DFT results

At the DFT-r2SCAN level, Ga2La8Mg in Immm shows a ħω_p of 2.38 eV, a Fermi velocity v_F (rms) of 2.31 ×10⁵ m/s, a product of resistivity and mean free path of 22.1 ×10⁻¹⁶ Ω m², a lowest Drude plasma frequency of 2.26 eV, a maximum plasma frequency of 2.44 eV and a ρλ along the most favorable axis of 20.4 ×10⁻¹⁶ Ω m².
According to DFT-r2SCAN, Sr2Pd4GeP3 in P-4m2 has a ħω_p of 4.32 eV, a Fermi velocity v_F (rms) of 4.87 ×10⁵ m/s, a product of resistivity and mean free path of 13.9 ×10⁻¹⁶ Ω m², a lowest Drude plasma frequency of 3.46 eV, a maximum plasma frequency of 4.69 eV and a ρλ along the most favorable axis of 11.9 ×10⁻¹⁶ Ω m².
At the DFT-r2SCAN level, IrRhSi2Zn4 in P-6m2 shows a ħω_p of 5.81 eV, a Fermi velocity v_F (rms) of 10.8 ×10⁵ m/s, a product of resistivity and mean free path of 16.3 ×10⁻¹⁶ Ω m², a lowest Drude plasma frequency of 2.54 eV, a maximum plasma frequency of 6.89 eV and a ρλ along the most favorable axis of 11.8 ×10⁻¹⁶ Ω m².
At the DFT-r2SCAN level, Pd20Te7 in R-3 shows a ħω_p of 2.27 eV, a Fermi velocity v_F (rms) of 2.67 ×10⁵ m/s, a product of resistivity and mean free path of 27.7 ×10⁻¹⁶ Ω m², a lowest Drude plasma frequency of 2.12 eV, a maximum plasma frequency of 2.54 eV and a ρλ along the most favorable axis of 22.0 ×10⁻¹⁶ Ω m².
According to DFT-r2SCAN, AuSc2Zn16 in R3m has a ħω_p of 3.78 eV, a Fermi velocity v_F (rms) of 5.41 ×10⁵ m/s, a product of resistivity and mean free path of 20.4 ×10⁻¹⁶ Ω m², a lowest Drude plasma frequency of 3.70 eV, a maximum plasma frequency of 3.81 eV and a ρλ along the most favorable axis of 19.4 ×10⁻¹⁶ Ω m².
At the DFT-r2SCAN level, PdIn6Sn2 in Amm2 shows a ħω_p of 5.64 eV, a Fermi velocity v_F (rms) of 8.34 ×10⁵ m/s, a product of resistivity and mean free path of 13.8 ×10⁻¹⁶ Ω m², a lowest Drude plasma frequency of 4.89 eV, a maximum plasma frequency of 6.40 eV and a ρλ along the most favorable axis of 11.4 ×10⁻¹⁶ Ω m².
At the r²SCAN+rVV10 level, BaIrSb in P213 shows a ħω_p of 2.41 eV, a Fermi velocity v_F (rms) of 5.27 ×10⁵ m/s and a product of resistivity and mean free path of 45.1 ×10⁻¹⁶ Ω m².
According to DFT-r2SCAN, MoSnTi in I4/mmm has a ħω_p of 3.57 eV, a Fermi velocity v_F (rms) of 3.27 ×10⁵ m/s, a product of resistivity and mean free path of 14.2 ×10⁻¹⁶ Ω m², a lowest Drude plasma frequency of 0.47 eV, a maximum plasma frequency of 4.37 eV and a ρλ along the most favorable axis of 9.52 ×10⁻¹⁶ Ω m².
At the DFT-r2SCAN level, Hf4N8Sc3Zr in R-3m shows a ħω_p of 6.50 eV, a Fermi velocity v_F (rms) of 8.61 ×10⁵ m/s, a product of resistivity and mean free path of 10.5 ×10⁻¹⁶ Ω m², a lowest Drude plasma frequency of 6.39 eV, a maximum plasma frequency of 6.70 eV and a ρλ along the most favorable axis of 10.1 ×10⁻¹⁶ Ω m².
At the DFT-r2SCAN level, Au2CaGa4Pt in R-3m shows a ħω_p of 6.04 eV, a Fermi velocity v_F (rms) of 8.98 ×10⁵ m/s, a product of resistivity and mean free path of 12.8 ×10⁻¹⁶ Ω m², a lowest Drude plasma frequency of 1.92 eV, a maximum plasma frequency of 7.27 eV and a ρλ along the most favorable axis of 9.07 ×10⁻¹⁶ Ω m².
According to DFT-r2SCAN, CoIrRh2 in I4/mmm has a ħω_p of 4.06 eV, a Fermi velocity v_F (rms) of 3.14 ×10⁵ m/s, a product of resistivity and mean free path of 10.3 ×10⁻¹⁶ Ω m², a lowest Drude plasma frequency of 3.90 eV, a maximum plasma frequency of 4.14 eV and a ρλ along the most favorable axis of 9.96 ×10⁻¹⁶ Ω m².
At the DFT-r2SCAN level, AuBaCaSi3 in Fmmm shows a ħω_p of 1.62 eV, a Fermi velocity v_F (rms) of 3.60 ×10⁵ m/s, a product of resistivity and mean free path of 73.7 ×10⁻¹⁶ Ω m², a lowest Drude plasma frequency of 1.10 eV, a maximum plasma frequency of 2.23 eV and a ρλ along the most favorable axis of 39.9 ×10⁻¹⁶ Ω m².
According to DFT-r2SCAN, Ti2Ge in P63/mmc has a ħω_p of 0.64 eV, a Fermi velocity v_F (rms) of 2.10 ×10⁵ m/s, a product of resistivity and mean free path of 271 ×10⁻¹⁶ Ω m², a lowest Drude plasma frequency of 0.58 eV, a maximum plasma frequency of 0.75 eV and a ρλ along the most favorable axis of 211 ×10⁻¹⁶ Ω m².
At the DFT-r2SCAN level, As6Pd21Sr2 in Fm-3m shows a ħω_p of 2.66 eV, a Fermi velocity v_F (rms) of 4.21 ×10⁵ m/s and a product of resistivity and mean free path of 32.8 ×10⁻¹⁶ Ω m².
At the DFT-r2SCAN level, Ca4Ga3Ge in Pmm2 shows a ħω_p of 2.98 eV, a Fermi velocity v_F (rms) of 4.22 ×10⁵ m/s, a product of resistivity and mean free path of 25.0 ×10⁻¹⁶ Ω m², a lowest Drude plasma frequency of 1.87 eV, a maximum plasma frequency of 3.81 eV and a ρλ along the most favorable axis of 17.6 ×10⁻¹⁶ Ω m².
At the DFT-r2SCAN level, AgAuSrZn2 in Imm2 shows a ħω_p of 5.45 eV, a Fermi velocity v_F (rms) of 8.41 ×10⁵ m/s, a product of resistivity and mean free path of 14.5 ×10⁻¹⁶ Ω m², a lowest Drude plasma frequency of 5.03 eV, a maximum plasma frequency of 5.75 eV and a ρλ along the most favorable axis of 12.4 ×10⁻¹⁶ Ω m².
At the DFT-r2SCAN level, Mo2NbW in P4/mmm shows a ħω_p of 7.35 eV, a Fermi velocity v_F (rms) of 8.74 ×10⁵ m/s, a product of resistivity and mean free path of 8.48 ×10⁻¹⁶ Ω m², a lowest Drude plasma frequency of 7.34 eV, a maximum plasma frequency of 7.36 eV and a ρλ along the most favorable axis of 8.44 ×10⁻¹⁶ Ω m².
At the DFT-r2SCAN level, BaCuIn6 in P4/mmm shows a ħω_p of 4.47 eV, a Fermi velocity v_F (rms) of 8.73 ×10⁵ m/s, a product of resistivity and mean free path of 22.9 ×10⁻¹⁶ Ω m², a lowest Drude plasma frequency of 3.54 eV, a maximum plasma frequency of 4.87 eV and a ρλ along the most favorable axis of 20.0 ×10⁻¹⁶ Ω m².
At the DFT-r2SCAN level, FeMn3Ta2 in P63/mmc shows a ħω_p of 1.95 eV, a Fermi velocity v_F (rms) of 1.62 ×10⁵ m/s, a product of resistivity and mean free path of 23.0 ×10⁻¹⁶ Ω m², a lowest Drude plasma frequency of 1.81 eV, a maximum plasma frequency of 2.19 eV and a ρλ along the most favorable axis of 18.7 ×10⁻¹⁶ Ω m².
According to DFT-r2SCAN, BiInRh in F-43m has a ħω_p of 5.63 eV, a Fermi velocity v_F (rms) of 8.20 ×10⁵ m/s and a product of resistivity and mean free path of 13.1 ×10⁻¹⁶ Ω m².
According to DFT-r2SCAN, InRhRu2Sc4 in R-3m has a ħω_p of 4.05 eV, a Fermi velocity v_F (rms) of 4.23 ×10⁵ m/s, a product of resistivity and mean free path of 13.6 ×10⁻¹⁶ Ω m², a lowest Drude plasma frequency of 4.02 eV, a maximum plasma frequency of 4.06 eV and a ρλ along the most favorable axis of 13.3 ×10⁻¹⁶ Ω m².
According to DFT-r2SCAN, LaPt3Si2 in C2/m has a ħω_p of 2.66 eV, a Fermi velocity v_F (rms) of 3.30 ×10⁵ m/s, a product of resistivity and mean free path of 26.1 ×10⁻¹⁶ Ω m², a lowest Drude plasma frequency of 1.92 eV, a maximum plasma frequency of 3.27 eV and a ρλ along the most favorable axis of 18.9 ×10⁻¹⁶ Ω m².
According to DFT-r2SCAN, BaRh12Si6 in R-3m has a ħω_p of 3.08 eV, a Fermi velocity v_F (rms) of 3.30 ×10⁵ m/s, a product of resistivity and mean free path of 18.6 ×10⁻¹⁶ Ω m², a lowest Drude plasma frequency of 3.04 eV, a maximum plasma frequency of 3.17 eV and a ρλ along the most favorable axis of 18.0 ×10⁻¹⁶ Ω m².
According to DFT-r2SCAN, Mg3Pd2Zn4 in C2/m has a ħω_p of 6.10 eV, a Fermi velocity v_F (rms) of 9.40 ×10⁵ m/s, a product of resistivity and mean free path of 13.2 ×10⁻¹⁶ Ω m², a lowest Drude plasma frequency of 4.54 eV, a maximum plasma frequency of 7.33 eV and a ρλ along the most favorable axis of 9.39 ×10⁻¹⁶ Ω m².